{"compound": "cubic RuSeZr", "space_group": "F-43m", "method": "G0W0 from r2SCAN", "n-type Fermi surface complexity factor N_v*K* from G0W0": 0.8, "G0W0 electron effective mass along the lightest direction [mₑ]": 0.18, "m_e* (G0W0, heaviest direction) [mₑ]": 0.18, "assured N_v*K* for electrons from one-shot GW": 0.8, "assured G0W0 electron DOS effective mass [mₑ]": 0.16}